According to r²SCAN shifted to the HSE06 gap, CrCa2N3 [P-1] has a calculated E_onset − Eg of 0.14 eV, a direct-transition absorption onset at α = 10 × 10⁴ cm⁻¹ of 2.46 eV, a direct absorption coefficient at 589 nm of 0.00 per μm and an ideal solar cell efficiency for a 0.5 μm thick absorber with direct absorption only of 17.4 %.